DFT results

Within DFT (r2SCAN), HfZr7V16O56 [R-3] is found to have a unit cell volume (hexagonal axes) of 4241 Å³ and a number of formula units Z of 3. Within DFT (PBE), thorium tetraboride (ThB₄) [P4/mbm] is found to have a unit cell volume (20 atoms) of 216.6 Å³. Within DFT (PBEsol), Ag₂Al₃ [I4/mmm] is found to have a unit cell volume of 165.8 Å³ and a number of atoms in the cell of 10. Within r2SCAN+rVV10, Bi4Re2O13 [Pc] is found to have a unit cell volume (Z = 2) of 619.8 Å³. Within DFT (PBEsol), AlCoIrMn [P4/nmm] is found to have a cell volume of 99.76 Å³ and a number of atoms in the cell of 8. Within DFT (r2SCAN), Cu₂EuNi [R3m] is found to have a unit cell volume (hexagonal axes) of 214.6 Å³, a number of atoms in the cell of 12 and a volume per atom of 17.88 Å³. Within hybrid DFT (HSE06), C₈Mg₃Sr [Cm] is found to have a unit cell volume of 334.1 Å³ and a number of atoms in the cell of 24. CdCl₅Cs₃ [I4/mcm] was studied in r2SCAN+rVV10, where its conventional cell volume (36 atoms) equals 1239 Å³. γ-yttrium pyrosilicate was studied in DFT (r2SCAN), where its cell volume equals 283.9 Å³ and its number of formula units Z equals 2. Within DFT (PBEsol), Ag₅Ni [Cmmm] is found to have a conventional cell volume (Z = 2) of 187.0 Å³ and a volume per atom of 15.58 Å³. Within GFN1-xTB (tight binding), GeSi7 [P-43m] is found to have a conventional cell volume of 178.3 Å³ and a number of atoms in the cell of 8. SnSi3CGe3 [R3m] was studied in HSE12s+SOC, where its cell volume (hexagonal axes) equals 475.9 Å³ and its number of atoms in the cell equals 24.